## LaAu2Sn (P6_3/mmc)
r²SCAN results
Im ε_inter at ħω = 0.5 eV: 95
Im ε_inter at ħω = 0.75 eV: 49
Im ε_inter at ħω = 1 eV: 26
Im ε_inter at ħω = 1.25 eV: 14
Im ε_inter at ħω = 1.5 eV: 14
Im ε_inter at ħω = 2 eV: 14

## AuAgCu2 (Pmmm), neutral Cu vacancy, 32 atoms per supercell, pure elements as reference
r²SCAN+SOC results
remark: doubtful: it includes the strain energy of another functional's geometry
defect formation energy: 0.45 eV